formula & space group & theory & calculated smallest direct gap [eV] \\
\hline
Ga₆NAs₅ & P3m1, trigonal & M05 & 0.728 \\